Calculated properties

calcium fluoride in No. 62, H_i, at the allowed chemical potentials that minimize its formation energy | r2SCAN with HSE06 band edges | defect formation energy at the valence band maximum (q = +1) -3.04 eV | defect formation energy at the valence band maximum (q = 0) 4.03 eV | defect formation energy at the valence band maximum (q = -1) 9.69 eV
In2Te2Se in No. 9, Te_In, Wyckoff position 4a at (0.05, 0.26, 0.51), chemical potentials most favourable to the defect | r2SCAN+rVV10 with HSE06 band edges | defect formation energy at the valence band maximum (q = +2) 0.76 eV | defect formation energy at the valence band maximum (q = +1) 0.80 eV | defect formation energy at the valence band maximum (q = 0) 1.40 eV | defect formation energy at the valence band maximum (q = -1) 2.26 eV | defect formation energy at the valence band maximum (q = -2) 3.84 eV | defect formation energy at the valence band maximum (q = -3) 5.50 eV